With DFT-r2SCAN, we obtain for PdMg2Sr (Cmcm) a bandwidth of hyperbolic dispersion of 0.00 eV and an interband ε2 averaged over 800–2500 nm of 34.

With DFT-r2SCAN, we obtain for RhNiCoV (Pmmm) a bandwidth of hyperbolic dispersion of 0.00 eV and an interband ε2 averaged over 800–2500 nm of 53.

Calculations on CaIrPtGa2 (P4/nmm) with DFT-r2SCAN yield a bandwidth of hyperbolic dispersion of 0.00 eV and an interband ε2 averaged over 800–2500 nm of 50.

Calculations on Pd8Se (I4/mmm) with DFT-r2SCAN yield a bandwidth of hyperbolic dispersion of 0.00 eV and an interband ε2 averaged over 800–2500 nm of 80.

With DFT-r2SCAN, we obtain for Ga3In3Mg (R-3) a bandwidth of hyperbolic dispersion of 0.00 eV and an interband ε2 averaged over 800–2500 nm of 106.

With DFT-r2SCAN, we obtain for AgRh2Sc3 (P4/mmm) a bandwidth of hyperbolic dispersion of 0.00 eV and an interband ε2 averaged over 800–2500 nm of 29.

With DFT-r2SCAN, we obtain for Ag4Ca2Ba (Immm) a bandwidth of hyperbolic dispersion of 0.00 eV and an interband ε2 averaged over 800–2500 nm of 34.

Calculations on TiMnSi (P-62m) with DFT-r2SCAN yield a bandwidth of hyperbolic dispersion of 0.00 eV and an interband ε2 averaged over 800–2500 nm of 34.

Calculations on SrLa2Zn3 (P4/mmm) with DFT-r2SCAN yield a bandwidth of hyperbolic dispersion of 0.00 eV and an interband ε2 averaged over 800–2500 nm of 39.

With DFT-r2SCAN, we obtain for MnNi9Zn2 (P4/mmm) a bandwidth of hyperbolic dispersion of 0.00 eV and an interband ε2 averaged over 800–2500 nm of 41.

With DFT-r2SCAN, we obtain for Al4PdRh3 (P4/mmm) a bandwidth of hyperbolic dispersion of 0.00 eV and an interband ε2 averaged over 800–2500 nm of 31.

With DFT-r2SCAN, we obtain for Ga4Ag6Sr (P-6m2) a bandwidth of hyperbolic dispersion of 0.00 eV and an interband ε2 averaged over 800–2500 nm of 50.

Calculations on LaScPt2Al (I-4m2) with DFT-r2SCAN yield a bandwidth of hyperbolic dispersion of 0.00 eV and an interband ε2 averaged over 800–2500 nm of 38.

Calculations on SrScMg2In4 (R-3m) with DFT-r2SCAN yield a bandwidth of hyperbolic dispersion of 0.00 eV and an interband ε2 averaged over 800–2500 nm of 31.

With DFT-r2SCAN, we obtain for GaPdMg6Ba2 (R-3m) a bandwidth of hyperbolic dispersion of 0.00 eV and an interband ε2 averaged over 800–2500 nm of 36.

With DFT-r2SCAN, we obtain for Sr2Ag4AlSn3 (P-4m2) a bandwidth of hyperbolic dispersion of 0.00 eV and an interband ε2 averaged over 800–2500 nm of 27.